{"compound": "CoB", "space_group": "Pnma", "system": "-3% biaxial strain in the (010) plane", "method": "r2SCAN", "maximum distance from B to its first-shell neighbors [Å]": 2.126, "strain along the (010) plane normal [%]": 2.802}